DFT results

1. orthorhombic Rh₃Zr₃Hf₂ (Immm): r2SCAN Im ε_inter at ħω = 0.5 eV 84, Im ε_inter at ħω = 0.75 eV 54, Im ε_inter at ħω = 1 eV 44, Im ε_inter at ħω = 1.25 eV 39, Im ε_inter at ħω = 1.5 eV 32, Im ε_inter at ħω = 2 eV 19
2. orthorhombic Na₂(H₂SeO₃)(SeO₄)·H₂O (Cmc2₁): HSE06 theoretical energy gap 6.32 eV
3. NaSr3PdO6 (R-3c): r2SCAN O c-axis RMS displacement at 298 K 0.081 Å, rms thermal displacement of O atoms normal to the c axis at 298 K 0.086 Å
4. tetragonal AlCa₂C₄ (I4/mmm): HSE06 (remark: doubtful: it includes the strain energy of another functional's geometry) formation energy from the elements 1.61 eV/atom
5. orthorhombic HgPbS₂ (Pmc2₁): r²SCAN+rVV10 volume 28.9 Å³/atom
6. SnGe2Si3N8 (R-3m): vdW-DF3-opt1 reciprocal of the direction-averaged inverse hole effective mass 1.178 mₑ
7. tetragonal Nb₅Ge₂Sb (I4/mcm): r2SCAN lattice parameter a 6.813 Å, unit-cell parameter c 12.14 Å
8. rhombohedral Nb₃LaSr₃O₁₂ (R3): r2SCAN powder SHG coefficient 1.79 pm/V, largest nonlinear optical coefficient d with fundamental and second harmonic polarised in the same direction 2.42 pm/V, Miller coefficient 0.041 pm/V
9. monoclinic HfScSi₂ (P2₁/m): the RPA on the volume (on r²SCAN's orbitals) RPA atomic volume 17.30 Å³/atom
10. tetragonal Mg₂SiSe₄ (I4̄): r²SCAN+rVV10 incompressibility 38 GPa
11. rhombohedral RuFrCl₆ (R3̄): PBEsol (remark: not the ground state) mean distance to the closest neighbouring atom 2.458 Å, lattice parameter a 9.383 Å, unit-cell parameter c 8.834 Å, mean nearest-neighbour (NN) separation for chlorine 2.293 Å
12. WS₂ (0001) (P6₃/mmc) grown on Sr₂TiO₄ (001) (I4/mmm): r²SCAN+rVV10 ideal work of separation 0.429 J/m², minimum interfacial distance 3.22 Å, interface dipole 0.489 eV
13. tetragonal Pd₃IrCa₂Sb₄ (P4̄m2): r2SCAN n(Sb 5p) per atom summed over filled states 3.6, Sb 5p-band center vs. EF (occupied states) -3.77 eV
14. CdCl2-type cobalt(II) chloride, at 600 K: r²SCAN+U+rVV10 Λ_median of heat-carrying phonons 8.1 nm, median heat-carrier speed 2.7 km s⁻¹, median relaxation time of heat-carrying phonons 2.6 ps
15. triclinic Au₆Pd₃Mn (P1̄): r2SCAN minimum palladium–gold bond distance d_min 2.79 Å, minimum manganese–palladium bond distance d_min 2.80 Å, distance between nearest gold atoms 2.82 Å
16. tetragonal TiCeGe (I4/mmm): r2SCAN formation energy from the elements -0.72 eV/atom